Ta$_{2}$Co/ZnO (000$\bar{1}$) stack | DFT (r2SCAN) | interfacial energy γ: -1.83 J m-2
VNi$_{3}$/β-Ga$_{2}$O$_{3}$ (100) stack | DFT (r2SCAN) | interfacial energy γ: 0.75 J m-2
TiSi/CdS (0001) stack | DFT (r2SCAN) | interfacial energy γ: -0.28 J m-2
SrSi on 4H-SiC(000-1) | DFT (r2SCAN) | interfacial energy γ: 1.92 J m-2
Cu$_{2}$Sb/AlGaN$_{2}$ (10$\bar{1}$0) stack | DFT (r2SCAN) | interfacial energy γ: 1.70 J m-2
Ta$_{2}$AlC/H-terminated diamond (111) stack | DFT (r2SCAN) | interfacial energy γ: 2.09 J m-2
ZrC on InAlAs2(110) | DFT (r2SCAN) | interfacial energy γ: 0.31 J m-2
C$_{49}$-TiSi$_{2}$/Ga$_{2}$AsSb (001) stack | DFT (r2SCAN) | interfacial energy γ: 0.586 J m-2
Ga/ZnTe (110) stack | DFT (r2SCAN) | interfacial energy γ: 0.658 J m-2
Al on GaAs(001) | DFT (r2SCAN) | interfacial energy γ: 0.61 J m-2
ScRu/3C-SiC (110) stack | DFT (r2SCAN) | interfacial energy γ: 0.75 J m-2
Pt$_{2}$Te$_{3}$/4H-SiC (0001) stack | DFT (r2SCAN) | interfacial energy γ: 0.73 J m-2
Hf3Ge2 on O-terminated diamond(110) | DFT (r2SCAN) | interfacial energy γ: -4.65 J m-2
ZrSi$_{2}$/Ge (111) stack | DFT (r2SCAN) | interfacial energy γ: 0.73 J m-2
Hf$_{5}$Si$_{3}$/Si (100) stack | DFT (r2SCAN) | interfacial energy γ: 0.96 J m-2
YB$_{2}$/β-Ga$_{2}$O$_{3}$ (100) stack | DFT (r2SCAN) | interfacial energy γ: -2.63 J m-2
Nb/CdTe (110) stack | DFT (r2SCAN) | interfacial energy γ: 0.53 J m-2
RhAs on AlGaN2(000-1) | DFT (r2SCAN) | interfacial energy γ: 1.60 J m-2